Simulation summary

r²SCAN+rVV10 predicts that anti-K2NiF4-type Sr4P2O has a magnetic moment per formula unit of 0.00 μB. DFT-r2SCAN gives MgMn2Cl6 (space group C2/m) (remark: not the ground state) a magnetic moment per formula unit of 10.00 μB. DFT-r2SCAN gives RbNbB2O6 (space group Pna21) a magnetic moment per formula unit of 0.00 μB. BEEF-vdW predicts that HfVPd10 (space group C2/m) (remark: another spin order may be lower) has a magnetic moment per formula unit of 1.43 μB. r²SCAN+rVV10 gives RuSiO6 (space group P21/c) a magnetic moment per formula unit of 0.00 μB. r²SCAN+rVV10 predicts that PrTaO4 (praseodymium orthotantalate) (space group P21/c) (remark: 4f moments left out) has a magnetic moment per formula unit of 0.00 μB. DFT-r2SCAN gives La2AuSi3 (space group P-6m2) a magnetic moment per formula unit of 0.00 μB. PBE+U predicts that SbCo2GaO6 (space group R3) has a magnetic moment per formula unit of 0.00 μB. DFT-r2SCAN predicts that Mg2VN3 (space group C2/m) has a magnetic moment per formula unit of 0.00 μB. r²SCAN+rVV10 gives Sc6CoBi2 (space group P-62m) a magnetic moment per formula unit of 3.23 μB. r²SCAN+U predicts that Cu5MnRh6O13 (space group P-6m2) (remark: the magnetic order is undecided) has a magnetic moment per formula unit of 0.00 μB. r²SCAN+U gives Cu2O(SO4) (space group C2/c) a magnetic moment per formula unit of 0.00 μB. DFT-r2SCAN gives InAl3N4 (space group Pmn21) a magnetic moment per formula unit of 0.00 μB. DFT (LDA) predicts that PtPdNi2 (space group R3m) (remark: another spin order may be lower) has a magnetic moment per formula unit of 1.89 μB. DFT-PBEsol gives K2LiFeH6 (space group P4/mmm) (remark: another spin order may be lower) a magnetic moment per formula unit of 2.40 μB. r²SCAN+rVV10 predicts that β-germanium(IV) sulfide (space group P21/c) has a magnetic moment per formula unit of 0.00 μB. HSEsol gives CoSnO3 (cobalt metastannate) (space group R-3) (remark: other calculations of this phase find no net moment) a magnetic moment per formula unit of 3.0 μB. DFT-r2SCAN predicts that Ti4Tc (space group I4/m) has a magnetic moment per formula unit of 0.00 μB. DFT-PBE predicts that MnVOF4 (space group Cc) has a magnetic moment per formula unit of 0.00 μB. DFT-PBE gives CaY2Te2S2 (space group R-3m) a magnetic moment per formula unit of 0.00 μB. r²SCAN+rVV10 gives HfSn2O6 (space group P42/mnm) a magnetic moment per formula unit of 0.00 μB. DFT-r2SCAN predicts that W4C3O2 (space group R-3m) has a magnetic moment per formula unit of 0.00 μB. DFT-PBEsol gives Li3Zn2VN4 (space group C2) a magnetic moment per formula unit of 0.00 μB. DFT-r2SCAN predicts that Fe5Co6Ga (space group Cmmm) (remark: another spin order may be lower) has a magnetic moment per formula unit of 24.87 μB. r²SCAN+rVV10 predicts that LiGa(CO3)2 (space group R-3) has a magnetic moment per formula unit of 0.00 μB. DFT-HSE06 gives K2PuCl6 (space group C2/m) a magnetic moment per formula unit of 4.00 μB. rVV10 gives YPI (space group P21/c) a magnetic moment per formula unit of 0.00 μB. DFT-r2SCAN gives ScMn2SiC (space group Cmcm) a magnetic moment per formula unit of 3.27 μB. DFT-r2SCAN gives SrMn2P2 (space group P-3m1) a magnetic moment per formula unit of 0.00 μB. DFT-r2SCAN gives Sm7Rh3 (space group P63mc) (remark: 4f moments left out; the magnetic order is undecided) a magnetic moment per formula unit of 0.52 μB. DFT-r2SCAN predicts that La4IrCu2Si3HBr (space group R3m) has a magnetic moment per formula unit of 0.41 μB. r²SCAN+U gives ZrV2O5 (space group Cmcm) a magnetic moment per formula unit of 0.00 μB.